Task: estimate the EAM (force field) result for Fe<sub>3</sub>Co<sub>2</sub>PdNi<sub>6</sub> (#6).
Answer: volume of the conventional unit cell (12 atoms) 138.0 Å³

Q: What does r²SCAN give for Zn<sub>2</sub>SnS<sub>4</sub> (#111)?
A: The volume of the conventional unit cell is 155.4 Å³, the number of atoms in the cell is 7 and the volume per atom is 22.21 Å³.

Task: estimate the r²SCAN result for FeN (Cmcm).
Answer: volume of the conventional unit cell 281.0 Å³, number of atoms in the cell 24 and volume per atom 11.71 Å³

Task: estimate the GGA-PBEsol result for Y2ZrO3 (P-3m1).
Answer: volume of the conventional unit cell (6 atoms) 76.87 Å³

Q: What does GGA-PBE give for PbSnSTe (#160)?
A: The volume of the conventional unit cell (hexagonal axes) is 364.3 Å³ and the number of atoms in the cell is 12.

Q: What does DFT-LDA give for KTlO (R-3m)?
A: The volume of the conventional unit cell (hexagonal axes, Z = 6) is 377.7 Å³.

Task: estimate the r²SCAN+D4 result for In2Se2BrI (Cm).
Answer: volume of the conventional unit cell 401.2 Å³, number of formula units Z 2 and volume per atom 33.43 Å³

Task: estimate the r²SCAN+rVV10 result for NaH3S2 (C2/m).
Answer: volume of the conventional unit cell (24 atoms) 509.5 Å³